Computed values

When orthorhombic MnCoB2 in Pmn21 is calculated with PBEsol, Reuss's bound at 300 K, the Reuss lower bound on the bulk modulus at T = 300 K from GGA-PBEsol is 292.0 GPa.